Simulation summary

According to DFT-PBEsol, Ba2Rh2Si5Ge in Amm2 has a formation energy per atom of -0.6 eV/atom.
According to r2SCAN+rVV10, (NH4)2PtBr6 in Fm-3m has a formation energy per atom of -0.6 eV/atom.
At the DFT (r2SCAN) level, orthorhombic YSc2Cu4Si4 in Immm, #71 shows a formation energy per atom of -0.7 eV/atom.
At the hybrid DFT (HSE06) level, cubic La3AlO in Pm-3m, #221 shows a formation energy per atom of -1.4 eV/atom.
According to DFT-PBEsol, spinel tin nitride in Fd-3m, #227 has a formation energy per atom of 0.1 eV/atom.
According to DFT (r2SCAN), orthorhombic lithium zinc phosphate (LiZnPO4) in Pna2_1, #33 has a formation energy per atom of -2.3 eV/atom.
At the hybrid DFT (HSE06) level, monoclinic Pd7Al3 in C2/m, #12 shows a formation energy per atom of -0.9 eV/atom.
According to hybrid DFT (HSE06), hexagonal Ru4Rh3Ni in P-6m2, #187 (remark: doubtful: it includes the strain energy of another functional's geometry) has a formation energy per atom of 0.1 eV/atom.
According to r2SCAN+rVV10, BaSrPbCl6 in P-31c has a formation energy per atom of -2.4 eV/atom.
At the DFT (r2SCAN) level, rhombohedral Er7FeI12 in R-3, #148 shows a formation energy per atom of -1.3 eV/atom.
At the DFT (r2SCAN) level, NiPd in R-3m shows a formation energy per atom of 0.0 eV/atom.
According to DFT (LDA), tetragonal K2Ti2F4Br3Cl in I4mm, #107 (remark: doubtful: it includes the strain energy of another functional's geometry) has a formation energy per atom of -2.7 eV/atom.
According to DFT-PBEsol, monoclinic Hf3Ta2Co2 in C2/m, #12 has a formation energy per atom of -0.2 eV/atom.
At the PET-OMAD-S (machine-learned potential) level, orthorhombic Ba2Sc2S5 in Ima2, #46 shows a formation energy per atom of -2.0 eV/atom.
At the DFT (r2SCAN) level, hexagonal YPdSn in P-62m, #189 shows a formation energy per atom of -0.9 eV/atom.
According to r2SCAN+rVV10, monoclinic YSb3Se6 in P2_1/m, #11 has a formation energy per atom of -0.8 eV/atom.